Calculated properties

[DFT-HSE06] Al3PAs2 in C2: volume of the unit cell = 530.2 Å³, number of formula units Z = 4